CdSb₂S₄ in R3̄m, no. 166 / r²SCAN+rVV10 (remark: without LO-TO splitting) / highest zone-center phonon frequency 285 cm-1
Cs₂Nb₃Tc₃S₆ in Pm, no. 6 / r²SCAN+rVV10 / density 5.16 g/cm³ / cohesive energy 5.39 eV/atom